DFT-PBEsol gives ZrGeSi2O8 (space group Pm) a cell volume (12 atoms) of 113.0 Å³.